DFT results

Within r2SCAN+rVV10 shifted to the HSE06 gap, Rb2TbBiSe4 (P2/m, #10) is found to have a long-wavelength refractive index of 2.58, a high-frequency dielectric constant ε_∞ of 6.68, an index of refraction n for 589 nm light of 2.86, an optical birefringence (λ → ∞) of 0.218, a birefringence at 589 nm of 0.349 and a photon energy at which the direct absorption coefficient reaches 1 μm⁻¹ of 2.72 eV.

MnGeO4 (P4_2/m, #84) was studied in r²SCAN, where its crystal density equals 4.70 g/cm3, its energy relative to competing phases equals 44 meV atom⁻¹ and its cohesive energy equals 4.95 eV atom⁻¹.

Within MACE-MPA-0 (machine-learned potential), Rh6CoPt2 (C2/m) is found to have a V/N of 14.2 Å3/atom.

Within HSE06, InAlAs2 (P3m1, #156) (-3% biaxial (11-20) strain at constant perpendicular cell length) is found to have a theoretical direct band gap of 1.744 eV, an E(ε) − E(0) of 24.58 meV atom⁻¹ and a ⟨σ_∥⟩ (tension positive) of -5.415 GPa.

Within r2SCAN+rVV10, Li5Ca2Zn12 (R-3m, #166) is found to have a net spin moment of 0.00 μ_B/atom.

KCrVCl6 (P-31c) was studied in r2SCAN+U+rVV10, where its m_h (∥ ab) equals 50 m_0.

Within r2SCAN shifted to the HSE06 gap, CaS3O10 (P2_1/c, #14) is found to have a long-wavelength refractive index of 1.58, a high-frequency dielectric constant ε_∞ of 2.51, an index of refraction n for 589 nm light of 1.60, an optical birefringence (λ → ∞) of 0.006, a birefringence at 589 nm of 0.006 and an Abbe coefficient of 74.

WV3N4 (Cmm2, #35) was studied in r²SCAN, where its V/N equals 8.9 Å3/atom.